First-principles data

Formula  Space group  Method  Result
cubic calcium metagermanate perovskite  -  DFT (PBEsol)  unit-cell volume 52.32 Å³; number of atoms in the cell 5
NaInTe₂  Ibam  r2SCAN+rVV10  cell volume 495.2 Å³; number of atoms in the cell 16
Hf3TiCN3  Pmmm  MS0  unit cell volume 89.93 Å³; number of atoms in the cell 8
lanthanum titanium trioxide (LaTiO₃)  P3m1  DFT (PBEsol)  unit cell volume 64.23 Å³; number of formula units Z 1
MnFe₄  Fmmm  PET-OMat-S (machine-learned potential)  conventional cell volume 225.7 Å³; number of formula units Z 4
Ag₁₄In₆Ga₇IrO₂₈  P3̄  HSEsol  unit cell volume 720.2 Å³; number of formula units Z 1
WMo2CrC4  Cm  DFT (r2SCAN)  unit-cell volume (Z = 4) 317.5 Å³
Mg₃YLu₃Co₂  Pm  PET-OMat-S (machine-learned potential)  volume of the conventional unit cell (9 atoms) 206.8 Å³